formula	theory	remark	result
tetragonal MnIr(110) deposited on tetragonal Pt2Si(101)	r²SCAN+rVV10	-	work of separation (WoS) 3.53 J m-2; d_min (film–substrate) 2.46 angstrom; ΔΦ (MnIr relative to Pt2Si) -0.18 eV
cubic LaS(100) deposited on body-centered cubic Na(110), fit 4	r²SCAN+rVV10	-	work of separation (WoS) 0.452 J m-2; d_min (film–substrate) 2.91 angstrom; ΔΦ (LaS relative to Na) -0.901 eV
hexagonal C(0001) deposited on orthorhombic TiSi(001)	r²SCAN+rVV10	-	work of separation (WoS) 0.38 J m-2; d_min (film–substrate) 2.98 angstrom; ΔΦ (C relative to TiSi) 0.33 eV
Fm-3m Ca(111) on P212121 BaSiO3(001)	r²SCAN+rVV10	this method failed a lab check: work of separation	work of separation (WoS) 0.656 J m-2
I4/mmm In(101) on Fddd TiSi2(010), fit 4	r²SCAN+rVV10	-	work of separation (WoS) 1.61 J m-2; d_min (film–substrate) 2.70 angstrom; ΔΦ (In relative to TiSi2) -0.403 eV
Fm-3m Cu(111) on Cmcm BaPdS2(010)	r²SCAN+rVV10	this method failed a lab check: work of separation	work of separation (WoS) 0.964 J m-2
rhombohedral TiNb3O6(10-11) deposited on B3 AlSb(110)	r²SCAN+rVV10	-	work of separation (WoS) 1.29 J m-2; d_min (film–substrate) 1.79 angstrom; interface dipole potential step ΔV -0.82 eV
tetragonal zirconia-type ZrO2(101) covered by TiAl(101)	r²SCAN+rVV10	this method failed a lab check: a work of adhesion's change between two substrates	interfacial cleavage energy 1.68 J m-2; work of adhesion (limited to the metal's work of cohesion) 1.68 J m-2; contact angle 100 deg
hexagonal MnTe(0001) deposited on cubic ZnTe(111)A, fit 2	r²SCAN+rVV10	-	work of separation (WoS) 1.11 J m-2; d_min (film–substrate) 2.58 angstrom; interface dipole potential step ΔV 0.626 eV
tetragonal CuAlS2(101) deposited on hexagonal CaP(10-10)	r²SCAN+rVV10	-	work of separation (WoS) 1.35 J m-2; d_min (film–substrate) 2.30 angstrom; interface dipole potential step ΔV 1.00 eV
Pm-3m CoAl(110) on Fm-3m PrH2(110), fit 2	r²SCAN+rVV10	-	work of separation (WoS) 1.90 J m-2; d_min (film–substrate) 2.71 angstrom; ΔΦ (CoAl relative to PrH2) 3.17 eV
B1 NdTe(100) deposited on trigonal La2O3(0001)	r²SCAN+rVV10	this method failed a lab check: work of separation	work of separation (WoS) 0.801 J m-2
I4/mmm Ca4Bi2O(001) on Fm-3m MgS(100)	r²SCAN+rVV10	-	work of separation (WoS) 0.432 J m-2; d_min (film–substrate) 2.99 angstrom; interface dipole potential step ΔV 0.220 eV
Pnma YCuS2(101) on P63mc CdSe(11-20)	r²SCAN+rVV10	-	work of separation (WoS) 0.44 J m-2; d_min (film–substrate) 2.43 angstrom; interface dipole potential step ΔV 0.05 eV
stack of two LaI3 monolayers	r²SCAN+rVV10	-	reversible work of separation per unit interface area 0.221 J m-2; shear stiffness K_s 12.1 GPa/nm; spacing between the closest atomic planes of the two layers 2.20 angstrom
MAX-phase V2GaC(0001) deposited on rhombohedral InGaZnO4(11-20)	r²SCAN+rVV10	this method failed a lab check: work of separation	work of separation (WoS) 3.31 J m-2
H-phase Ti2AlN(0001) deposited on hexagonal Ru(0001)	r²SCAN+rVV10	-	work of separation (WoS) 5.80 J m-2; d_min (film–substrate) 2.40 angstrom; ΔΦ (Ti2AlN relative to Ru) -0.235 eV
t-ZrO2(101) deposited on β-SiB3(110)	r²SCAN+rVV10	-	work of separation (WoS) 1.79 J m-2; d_min (film–substrate) 1.42 angstrom; interface dipole potential step ΔV -0.66 eV
hexagonal Hf(10-11) deposited on orthorhombic SrHfO3(001)	r²SCAN+rVV10	this method failed a lab check: work of separation	work of separation (WoS) 2.15 J m-2